r²SCAN+rVV10 run on Sn2Ge2S2TeSe (Pm) finished: cell volume V = 203.8 Å³, number of atoms in the cell = 8, volume per atom = 25.48 Å³
PET-OMat-S (machine-learned potential) run on CsRh2As2 (I4/mmm, tetragonal) finished: unit cell volume = 245.3 Å³, number of formula units Z = 2
DFT (r2SCAN) run on Cs3BaF5 (P2/m, monoclinic) finished: unit cell volume = 236.7 Å³, number of formula units Z = 1
RPBE run on MoGeSi (I4mm, tetragonal) finished: cell volume = 89.17 Å³, number of formula units Z = 2
DFT (r2SCAN) run on Co3IrSb4S4 (R3, rhombohedral) finished: unit cell volume (hexagonal axes) = 616.3 Å³, number of formula units Z = 3
optB86b-vdW run on YHf2 (R-3m, rhombohedral) finished: unit cell volume (hexagonal axes) = 220.2 Å³, number of formula units Z = 3, volume per atom = 24.46 Å³
DFT (r2SCAN) run on ZnHfSb (P4/nmm) finished: unit-cell volume (Z = 2) = 126.2 Å³, volume per atom = 21.04 Å³
r²SCAN+rVV10 run on Zn4SbPI2 (I-42m, tetragonal) finished: cell volume = 441.6 Å³, number of formula units Z = 2, volume per atom = 27.60 Å³
r²SCAN+rVV10 run on AuGaTiS4 (P21/c, monoclinic) finished: volume of the conventional unit cell = 1188 Å³, number of atoms in the cell = 56
DFT (r2SCAN) run on CeCu5Sn (Pnma, orthorhombic) finished: cell volume V (28 atoms) = 441.3 Å³, volume per atom = 15.76 Å³
r²SCAN+rVV10 run on KLiMnCl6 (P312) finished: unit cell volume (Z = 1) = 227.5 Å³
DFT (r2SCAN) run on ThRu2B2 (Fddd, orthorhombic) finished: cell volume V (Z = 8) = 594.8 Å³